silver cadmium indium sulfide AgCd<sub>2</sub>InS<sub>4</sub> (space group I-42m, No. 121), at 1.5 GPa by evGW0@PBEsol -> calculated lowest direct bandgap 1.621 eV
Bi<sub>2</sub>InO<sub>4</sub>F (space group C2/m, No. 12) by B1WC -> calculated lowest direct bandgap 3.413 eV